r2SCANh predicts that TaCl3 in C2/m has a unit cell volume (16 atoms) of 390.1 Å³ and a volume per atom of 24.38 Å³.